DFT results

Q: What does DFT-LDA give for Cd3 S2 Se1 [I4/mmm]?
A: The cell volume (12 atoms) is 243.8 Å³.

Task: estimate the HSE result for Ta4Nb4Pb [Imm2].
Answer: conventional cell volume 336.4 Å³ and number of formula units Z 2

Task: estimate the r²SCAN result for As2 Ba1 Ir1 [R-3m].
Answer: conventional cell volume (hexagonal axes, 12 atoms) 272.4 Å³ and volume per atom 22.70 Å³

Task: estimate the r²SCAN result for rock-salt rubidium hydride [Fm-3m].
Answer: conventional cell volume (8 atoms) 216.6 Å³

Task: estimate the DFT-LDA result for B1 In1 Ir1 Ni2 [P4/mmm].
Answer: volume of the unit cell (Z = 1) 61.22 Å³ and volume per atom 12.24 Å³

Task: estimate the r²SCAN+rVV10 result for Cs1 Li1 N6 [I-42d].
Answer: volume of the conventional unit cell 580.8 Å³ and number of formula units Z 4

Q: What does r²SCAN give for B9 Cr2 P13 [P3m1]?
A: The unit-cell volume is 296.2 Å³ and the number of formula units Z is 1.

Q: What does GGA-PBE give for tellurium(IV) oxide [P4_32_12]?
A: The unit cell volume is 186.1 Å³ and the number of atoms in the cell is 12.

Task: estimate the GGA-PBEsol result for Mo2RhCu [P4/mmm].
Answer: unit cell volume 55.35 Å³ and number of atoms in the cell 4

Task: estimate the HSE result for Hg1 Mg5 S2 Te4 [P3m1].
Answer: conventional cell volume (12 atoms) 360.7 Å³

Q: What does PET-MAD-S 1.6 (machine-learned potential) give for As1 Nb3 P2 [Cm]?
A: The volume of the unit cell is 396.0 Å³ and the number of atoms in the cell is 24.

Q: What does SCAN+rVV10 give for KSrSb [P63/mmc]?
A: The volume of the conventional unit cell (6 atoms) is 208.7 Å³.

Task: estimate the PET-OMAD-S (machine-learned potential) result for Ba2 Zn1 [I4/mmm].
Answer: conventional cell volume 241.5 Å³ and number of formula units Z 2

Q: What does r²SCAN+rVV10 give for Al1 In1 S2 [I4/mcm]?
A: The cell volume is 357.4 Å³ and the number of formula units Z is 4.

Task: estimate the GGA-PBEsol result for C15 ScAl2 [Fd-3m].
Answer: unit cell volume 426.5 Å³ and number of formula units Z 8

Q: What does r²SCAN give for diamond-cubic Ge [Fd-3m]?
A: The volume of the unit cell (8 atoms) is 182.9 Å³.

Q: What does GGA-PBEsol give for ScAl3N4 [R3m]?
A: The unit cell volume (hexagonal axes, 24 atoms) is 273.0 Å³.

Task: estimate the r²SCAN result for trigonal elemental selenium [P3_221] (remark: doubtful: it relaxed to a cell whose proportions differ from the given one's by over 8%).
Answer: unit cell volume (3 atoms) 87.05 Å³ and volume per atom 29.02 Å³

Task: estimate the PET-OMAD-S (machine-learned potential) result for BaCl2 [P-62m].
Answer: volume of the conventional unit cell (9 atoms) 254.0 Å³

Q: What does revPBE give for Zr2Nb2CrC5 [R-3m] (remark: doubtful)?
A: The volume of the conventional unit cell (hexagonal axes) is 344.9 Å³ and the number of atoms in the cell is 30.

Task: estimate the rigid-ion Morse (force field) result for SnSi2GeO8 [Pmmm].
Answer: volume of the unit cell 114.2 Å³ and number of formula units Z 1

Q: What does DFT-LDA give for Bi1 K1 S1 Te1 [R3m]?
A: The unit cell volume (hexagonal axes, Z = 3) is 360.9 Å³.

Task: estimate the r²SCAN+rVV10 result for Ga3 Ho1 [P6_3/mmc].
Answer: cell volume V 294.4 Å³ and number of atoms in the cell 16

Task: estimate the r²SCAN result for Al3 Mg1 N5 Si1 [P1].
Answer: unit cell volume 209.8 Å³ and number of formula units Z 2

Task: estimate the DFT-LDA result for Al2SnGeSe3S [Cm].
Answer: volume of the unit cell 362.3 Å³ and number of atoms in the cell 16

Q: What does PET-OMat-S (machine-learned potential) give for Ag4 Al3 [I4/mmm]?
A: The cell volume (14 atoms) is 237.6 Å³.

Task: estimate the r²SCAN+rVV10 result for Ag1 Cl5 Li4 [R-3m].
Answer: unit cell volume (hexagonal axes, Z = 3) 519.9 Å³ and volume per atom 17.33 Å³

Task: estimate the SevenNet-l3i5 (machine-learned potential) result for Ge2 Pd3 Si1 Ti3 [P-62m].
Answer: unit-cell volume 139.7 Å³ and number of atoms in the cell 9

Q: What does MACE-MPA-0+D3(BJ) (machine-learned potential) give for SrBi2S4 [R-3m]?
A: The conventional cell volume (hexagonal axes, 21 atoms) is 551.7 Å³.

Task: estimate the MACE-MPA-0 (machine-learned potential) result for Ta2S5 [Cmmm].
Answer: volume of the unit cell (14 atoms) 347.8 Å³

Task: estimate the OFR2 result for MoSi2-type Hf2Cu [I4/mmm].
Answer: unit cell volume (Z = 2) 109.0 Å³

Task: estimate the HSE result for Ga2 Y1 Zn2 [Fmmm].
Answer: volume of the conventional unit cell (20 atoms) 366.1 Å³ and volume per atom 18.30 Å³